First-principles data

Q: What does r2SCAN meta-GGA give for Sn<sub>6</sub>Ru<sub>4</sub>Y in I-42m, No. 121?
A: The resistivity at 300 K with current parallel to a is 280 micro-ohm cm and the resistivity parallel to c at 300 K is 250 micro-ohm cm.

Task: estimate the r2SCAN meta-GGA result for SnCdCs<sub>2</sub>F<sub>6</sub> in P4/mmm, No. 123.
Answer: hull distance 75 meV/atom, cohesive energy E<sub>c</sub> 3.74 eV per atom, ρ 5.17 g/cm³ and formation energy per atom including spin-orbit coupling -2.642 eV per atom

Task: estimate the r²SCAN+rVV10 result for AlInP<sub>2</sub> (112) [P-4m2] [zincblende (110)] on magnesium orthogermanate (110) [Fd-3m].
Answer: interfacial work of separation 2.09 J/m2, shortest distance across the interface 1.75 Å and interface dipole potential -0.311 eV

Task: estimate the r2SCAN meta-GGA result for IrCoLa in Imma, No. 74.
Answer: maximum first-shell bond length around iridium 3.102 Å

Q: What does DD-RSH-CAM give for a nitrogen vacancy in CsN<sub>2</sub>H<sub>5</sub> in Pnma, No. 62 (Wyckoff position 4c at (0.49, 0.25, 0.74)) (remark: further charges may be stable)?
A: The (+/0) level relative to the valence band maximum is 5.87 eV and the (+/0) level's depth below the conduction band minimum is 0.12 eV.

Q: What does r2SCAN meta-GGA give for Ti<sub>11</sub>O<sub>14</sub> in C2/m, No. 12 (remark: the magnetic order is undecided)?
A: The net magnetization is 0.00 μB/atom.

Q: What does r²SCAN + spin-orbit coupling give for Ca<sub>6</sub>N<sub>3</sub>HBr<sub>2</sub> in P-3m1, No. 164?
A: The hole-band spin splitting is 0.00 meV, the coefficient α of the SOC-induced valence-band spin splitting is 0.00 eV Å, the spin-orbit-induced spin splitting in the conduction band is 0.00 meV and the conduction-band spin-splitting coefficient α is 0.00 eV Å.

Task: estimate the HSE06 hybrid DFT result for VMn<sub>2</sub>SbO<sub>6</sub> in Pnma, No. 62.
Answer: band gap narrowing due to parallel spin alignment (HSE06) 0.33 eV and HSE06 band gap in the ferromagnetic state 2.97 eV

Task: estimate the r2SCAN meta-GGA result for Au<sub>2</sub>Nb<sub>3</sub> in I4/mmm, No. 139.
Answer: Fermi-level DOS including spin-orbit effects 0.70 per eV per atom

Q: What does r2SCAN meta-GGA give for ZnRu<sub>3</sub>V<sub>2</sub> in P4/mmm, No. 123 (ε_[001] = -0.8%, uniaxial) (remark: without LO-TO splitting)?
A: The maximum zone-center phonon frequency (no LO-TO splitting) is 325 cm^-1.

Task: estimate the r²SCAN+rVV10 result for Rb2CuBr3 in Pnma.
Answer: root mean square displacement (RMSD) of Br along the crystallographic a axis at 298 K 0.145 Å, rms vibrational amplitude of Br in the b direction at 298 K 0.157 Å and root mean square atomic displacement (Br, ∥ c, 298 K) 0.148 Å

Q: What does r2SCAN meta-GGA give for ordered CuGa<sub>0.5</sub>Al<sub>0.5</sub>S<sub>2</sub> in I-4, No. 82 (remark: signs depend on the cell's orientation)?
A: The EO coefficient r41 is -0.99 pm/V, the EO coefficient r63 is -0.93 pm/V, the EO coefficient r51 is 0.20 pm/V and the EO coefficient r13 is 0.18 pm/V.